Simulation summary

When ordered AgGaTe0.5S1.5 in C2 is calculated with derived from DFT (r2SCAN), the band gap of the r2SCAN run from which G0W0 starts is 1.33 eV.